crystal; space group; method; result
Co2FeAl; P4/mmm; r2SCAN + spin-orbit coupling; orbital moment of Co for c-axis magnetisation 0.031 μB
TiFeRhSi; F-43m; r2SCAN + spin-orbit coupling; "orbital moment of Rh for c-axis magnetisation 0.008 μB; m_L(Rh) with spins along the a direction 0.002 μB"
Nb2FeB2; P4/mbm; r2SCAN + spin-orbit coupling; "orbital moment of Fe for c-axis magnetisation 0.044 μB; m_L(Fe) with spins along the a direction 0.048 μB"
TiFe2Rh; F-43m; r2SCAN + spin-orbit coupling; "m_L(Ti) with spins along the a direction -0.015 μB; m_L(Rh) with spins along the a direction 0.035 μB"
Ti4FeCo; P4/mmm; r2SCAN + spin-orbit coupling; "orbital moment of Co for c-axis magnetisation 0.038 μB; m_L(Co) with spins along the a direction 0.037 μB"
V6FeSn; Pm-3; r2SCAN + spin-orbit coupling; "orbital moment of V for c-axis magnetisation -0.008 μB; μ_orb of V (spins ∥ b) -0.008 μB"
Ti4VTe8; R-3m; r2SCAN + spin-orbit coupling; "orbital moment of V for c-axis magnetisation -0.015 μB; m_L(V) with spins along the a direction 0.001 μB"
TaCo4Al3; I4/mmm; r2SCAN + spin-orbit coupling; m_L(Co) with spins along the a direction 0.020 μB
Ti2Co2Pd; P4/mbm; r2SCAN + spin-orbit coupling; "orbital moment of Ti for c-axis magnetisation 0.003 μB; m_L(Ti) with spins along the a direction -0.001 μB; m_L(Co) with spins along the a direction 0.037 μB"
MoMnGaC; P63mc; r2SCAN + spin-orbit coupling; "orbital moment of Mo for c-axis magnetisation -0.001 μB; m_L(Mo) with spins along the a direction -0.003 μB"
Y2MnIr4Si3; P-4m2; r2SCAN + spin-orbit coupling; "orbital moment of Mn for c-axis magnetisation 0.011 μB; orbital moment μ_L of Mn with magnetisation parallel to [110] 0.013 μB"
Mn2ZrWO8; Cmmm; r2SCAN + spin-orbit coupling; "μ_orb of Mn (spins ∥ [0.01 1 0]) -0.027 μB; μ_orb of Mn (spins ∥ [1 −0.01 0]) -0.003 μB"
Hf2CoIr; P4/mmm; r2SCAN + spin-orbit coupling; "orbital moment of Co for c-axis magnetisation 0.072 μB; m_L(Co) with spins along the a direction 0.072 μB"
Cu2Cr3AsS8; R-3m; r2SCAN + spin-orbit coupling; "orbital moment of Cu for c-axis magnetisation 0.011 μB; m_L(Cu) with spins along the a direction 0.010 μB"
NbCoRh; Ima2; r2SCAN + spin-orbit coupling; "μ_orb of Nb (spins ∥ b) 0.002 μB; μ_orb of Co (spins ∥ b) 0.052 μB; μ_orb of Rh (spins ∥ b) 0.010 μB; orbital moment of Nb for c-axis magnetisation -0.004 μB; orbital moment of Co for c-axis magnetisation 0.043 μB"
MoCrAl; I4mm; r2SCAN + spin-orbit coupling; orbital moment of Cr for c-axis magnetisation -0.010 μB
Sc4Co2RuSn; R-3m; r2SCAN + spin-orbit coupling; "orbital moment of Co for c-axis magnetisation 0.054 μB; m_L(Co) with spins along the a direction 0.054 μB"
Cu2CoSn3S8; R-3m; r2SCAN + spin-orbit coupling; "orbital moment of Cu for c-axis magnetisation 0.004 μB; orbital moment of Co for c-axis magnetisation 0.038 μB; m_L(Cu) with spins along the a direction 0.004 μB; m_L(Co) with spins along the a direction 0.032 μB"
WFe4Ir; F-43m; r2SCAN + spin-orbit coupling; "m_L(W) with spins along the a direction -0.061 μB; m_L(Fe) with spins along the a direction 0.108 μB; m_L(Ir) with spins along the a direction 0.070 μB"
Fe7SnN2; P4/mmm; r2SCAN + spin-orbit coupling; "orbital moment of Sn for c-axis magnetisation -0.003 μB; orbital moment of N for c-axis magnetisation 0.003 μB; m_L(Sn) with spins along the a direction -0.002 μB; m_L(N) with spins along the a direction 0.003 μB"
CrMnCoGe; F-43m; r2SCAN + spin-orbit coupling; "m_L(Cr) with spins along the a direction -0.007 μB; m_L(Mn) with spins along the a direction 0.009 μB; m_L(Co) with spins along the a direction 0.042 μB"